Computed values

Hf2Ir3Si (R-3m) by r2SCAN => energy of formation -0.98 eV/atom
Rb3Sc2CrTe6 (C2/m) by r2SCAN+rVV10 => volume 32.6 Å³/atom
Pt3Te2 (R32) by r2SCAN => volume 21.3 Å³/atom
Ti3NbRh4 (Pmma) by r2SCAN => interband ε2 (3 eV) 20, interband ε2 (5 eV) 13
Y2CuTiS5 (Cmc2_1) by r2SCAN => bulk over shear modulus 1.92, longitudinal sound speed 5.88 km/s, transverse sound speed 3.26 km/s, mean sound speed 3.63 km/s, Debye temperature 407 K, minimum lattice thermal conductivity 0.98 W/(m K)
Ca2MnZrO6 (P2_1/c), at T = 300 K by r2SCAN+U => cubic forces at classical thermal displacements percent of harmonic 14, four phonon percent of heat carrying phonons scattering 9, tunnelling percent of conductivity 10
BaAgSeF (P4/nmm), (101) surface, ending in Ba over AgF, from the bulk band edges by HSE06 => surface ionization energy 3.39 eV
In2Te5(I) by r2SCAN+rVV10 => barrier to sliding 5.37 meV/Å², barrier to sliding, at the harder gap if there are two 5.37 meV/Å²
SrSnF4 (P4/nmm), free holes by HSE06 + spin-orbit coupling => highest power factor over relaxation time (300 K) 23 ×10¹⁰ W/(m K² s), highest power factor over relaxation time (600 K) 36 ×10¹⁰ W/(m K² s), highest power factor over relaxation time (900 K) 43 ×10¹⁰ W/(m K² s)
In2Sn5 (R-3m) by r2SCAN => electrons per atom (filled shells, In 5s) 1.4, band centre from the Fermi level (filled shells, In 5s) -4.42 eV, electrons per atom (filled shells, In 5p) 1.6, band centre from the Fermi level (filled shells, In 5p) -4.00 eV, electrons per atom (filled shells, Sn 5s) 1.7, band centre from the Fermi level (filled shells, Sn 5s) -6.49 eV
KPb2Br5 (I4/mcm), (001) surface, ending in half a plane of K over 2 Br, from the bulk band edges by HSE06 => surface electron affinity 2.34 eV
IrAsSe (Pca21) by r2SCAN => mean electron mass 0.75 m_e
Ta3Ru3Pd2 (Pmmm), ε_biax = -0.75% in the (100) plane by PBEsol => density of states within about 0.2 eV of the Fermi level 0.722 states/eV per atom, energy relative to the unstrained cell 2.199 meV/atom, mean in-plane stress, positive in tension -3.017 GPa
La2CuZn3Al4 (P-4m2) by r2SCAN => energy of formation -0.46 eV/atom
C14H20N2O10 (P-1) by r2SCAN+rVV10 => bulk over shear modulus 1.73, longitudinal sound speed 4.17 km/s, transverse sound speed 2.38 km/s, mean sound speed 2.65 km/s, Debye temperature 388 K, minimum lattice thermal conductivity 1.2 W/(m K)
HfTa2Sn3 (Fmmm) by r2SCAN => net moment 0.00 μB/atom